Simulation summary

Mg3ZrRh4 (space group P4/mmm)
functional: PBEsol
wavenumber of the lowest-lying optical phonon at the Brillouin zone centre (negative if imaginary): 113.9 cm-1
basal-plane ρe-ph at 300 K: 6.689 uOhm cm
e-ph resistivity at 300 K (I ∥ c): 6.487 uOhm cm
EPC constant λ: 0.138
average distance an electron travels between collisions at 300 K: 20.81 nm

BrCuO2Sr2 (space group R-3m)
functional: r2SCAN
wavenumber of the lowest-lying optical phonon at the Brillouin zone centre (negative if imaginary): 57.59 cm-1
average lattice thermal conductivity at 300 K: 5.336 W m⁻¹ K⁻¹
phonon thermal conductivity κph in the plane normal to c at 300 K: 5.593 W m⁻¹ K⁻¹
κL along the c axis at 300 K: 4.823 W m⁻¹ K⁻¹
average κL at 300 K (isotopically pure): 5.401 W m⁻¹ K⁻¹

BaSi2 (space group P4332), +1.5% uniaxial strain along [001], other dimensions held
functional: PBEsol
wavenumber of the lowest-lying optical phonon at the Brillouin zone centre (negative if imaginary): 53.41 cm-1

CaPd2GeSi (space group I4mm)
functional: MACE-MPA-0 (machine-learned potential)
wavenumber of the lowest-lying optical phonon at the Brillouin zone centre (negative if imaginary): 83.55 cm-1

BaAuIn3 (space group I4mm)
functional: HSE06
wavenumber of the lowest-lying optical phonon at the Brillouin zone centre (negative if imaginary): 47.37 cm-1

Ag3CdIn4La4Mg4 (space group P-43m)
functional: HSE06
wavenumber of the lowest-lying optical phonon at the Brillouin zone centre (negative if imaginary): 29.13 cm-1

At3KNa2 (space group P-3m1)
functional: PBEsol
wavenumber of the lowest-lying optical phonon at the Brillouin zone centre (negative if imaginary): 33.15 cm-1
average ε∞: 3.819
directionally averaged long-wavelength refractive index: 1.954
optical anisotropy Δn (ne − no): -0.002

molybdenum diphosphide (space group C2/m), at 6 GPa
functional: r2SCAN
wavenumber of the lowest-lying optical phonon at the Brillouin zone centre (negative if imaginary): 191.7 cm-1